DFT results

| Formula | Space group | Case | Functional | E_ads of OH (r2SCAN) [eV] |
|---|---|---|---|---|
| Ti₂CN(101̄4) slab | R3̄m, rhombohedral | slab: large | r²SCAN | -0.53 |